Calculated properties

hexagonal chromium disilicide was studied in SevenNet-l3i5 (machine-learned potential), where its conventional cell volume equals 107.0 Å³ and its number of atoms in the cell equals 9. TiGeSi [Fdd2] was studied in PBE, where its conventional cell volume (24 atoms) equals 363.5 Å³. BaPt2Au3 [P6/mmm] was studied in PET-OMAD-S (machine-learned potential), where its conventional cell volume (6 atoms) equals 122.3 Å³. Within r²SCAN, Hg4SeS [R-3m] is found to have a conventional cell volume (hexagonal axes, 36 atoms) of 860.5 Å³. Within PET-OMat-S (machine-learned potential), Cs2IrClBr5 [I4mm] is found to have a conventional cell volume (Z = 2) of 651.8 Å³. Ba₅Sb₃Br [P6₃/mcm] was studied in r2SCAN+rVV10, where its conventional cell volume equals 697.3 Å³, its number of atoms in the cell equals 18 and its volume per atom equals 38.74 Å³. Within HSE06, CaMn₂NbO₆ [P1] is found to have a conventional cell volume of 119.1 Å³ and a number of formula units Z of 1. Cs₂Cu₂ZrTe₄ [P1] was studied in PET-OMAD-S (machine-learned potential), where its conventional cell volume (18 atoms) equals 601.2 Å³ and its volume per atom equals 33.40 Å³. NiAgPt₂ [P4/mmm] was studied in EAM (force field), where its conventional cell volume equals 56.44 Å³, its number of formula units Z equals 1 and its volume per atom equals 14.11 Å³. manganese aluminium boride MAB phase was studied in PBE, where its conventional cell volume equals 90.76 Å³ and its number of formula units Z equals 2. TiRu₄Ge₃ [I4/mmm] was studied in PET-OMat-S (machine-learned potential), where its conventional cell volume equals 224.3 Å³ and its number of atoms in the cell equals 16. Within PBE+D3(BJ), tetragonal FeTe [P4/nmm] is found to have a conventional cell volume of 81.54 Å³ and a number of atoms in the cell of 4. RhAsP [P21/c] was studied in r²SCAN, where its conventional cell volume (Z = 4) equals 195.6 Å³. Within HSE06+D3, Ag₂BiSbS₂Cl₄ [Amm2] is found to have a conventional cell volume of 477.4 Å³, a number of formula units Z of 2 and a volume per atom of 23.87 Å³. Sr₂AlIrS₅ [Pnma] was studied in r²SCAN, where its conventional cell volume equals 789.8 Å³, its number of atoms in the cell equals 36 and its volume per atom equals 21.94 Å³. ordered Ba₀.₅Sr₀.₅Al₂ [Imm2] was studied in r²SCAN, where its conventional cell volume (12 atoms) equals 315.2 Å³ and its volume per atom equals 26.27 Å³. Within PBEsol, cubic PbVO₃ is found to have a conventional cell volume of 57.30 Å³ and a number of formula units Z of 1. Within r2SCAN+rVV10, UO₂(OH)₂·2H₂O [P2₁/c] is found to have a conventional cell volume of 286.5 Å³ and a number of formula units Z of 2. MoTaAlC [P6₃mc] was studied in PBEsol, where its conventional cell volume equals 108.8 Å³ and its number of atoms in the cell equals 8. Within r2SCAN+rVV10, Tl₂YGaI₆ [R3] is found to have a conventional cell volume (hexagonal axes) of 1273 Å³ and a number of atoms in the cell of 30. TiRh₆Ga [P4/mmm] was studied in PBEsol, where its conventional cell volume equals 109.4 Å³ and its number of atoms in the cell equals 8. Within r²SCAN, ThMn₃Al₂ [Cmmm] is found to have a conventional cell volume of 216.4 Å³ and a number of formula units Z of 2. Zr3PdPt2Sn3 [Imm2] was studied in PBE, where its conventional cell volume (18 atoms) equals 394.0 Å³ and its volume per atom equals 21.89 Å³. In₂AsN [P4/mmm] was studied in PBEsol, where its conventional cell volume (Z = 1) equals 71.76 Å³.